Q: What does DFT-r2SCAN give for cubic MnPdPtAl [F-43m]?
A: The mean net atomic charge of Mn from Bader analysis is 0.96 e, the mean net atomic charge of Pd from Bader analysis is -0.98 e, the mean net atomic charge of Pt from Bader analysis is -1.90 e and the mean net atomic charge of Al from Bader analysis is 1.92 e.

Q: What does DFT-r2SCAN give for orthorhombic Na3IrH6 [Pnma]?
A: The mean net atomic charge of Na from Bader analysis is 0.85 e, the mean net atomic charge of Ir from Bader analysis is 0.02 e and the mean net atomic charge of H from Bader analysis is -0.43 e.

Task: estimate the r2SCAN+rVV10 result for monoclinic C4H8N2O6U [C2/c].
Answer: mean net atomic charge of N from Bader analysis -0.76 e, mean net atomic charge of H from Bader analysis 0.19 e, mean net atomic charge of U from Bader analysis 3.07 e, mean net atomic charge of C from Bader analysis 0.69 e and mean net atomic charge of O from Bader analysis -0.97 e

Task: estimate the DFT-r2SCAN result for orthorhombic Y3ONTe2 [Pnma].
Answer: mean net atomic charge of Y from Bader analysis 2.00 e, mean net atomic charge of O from Bader analysis -1.43 e, mean net atomic charge of N from Bader analysis -1.85 e and mean net atomic charge of Te from Bader analysis -1.36 e